Calculated properties

| formula | space group | functional | remark | result |
|---|---|---|---|---|
| Mg3FeO4 | Cmmm | r2SCAN meta-GGA | not the ground state | unit cell volume 152.0 Å³; number of formula units Z 2 |
| tetragonal TiNb2As | I-4, tetragonal | DFT (PBEsol) | - | conventional cell volume 530.9 Å³; number of formula units Z 8 |
| cubic MoNi2Cu | Fm-3m, cubic | r2SCAN meta-GGA | - | unit cell volume 191.7 Å³; number of atoms in the cell 16; volume per atom 11.98 Å³ |
| SrPd | R-3m | HISS+SOC | - | volume of the conventional unit cell (hexagonal axes) 421.3 Å³; number of formula units Z 6 |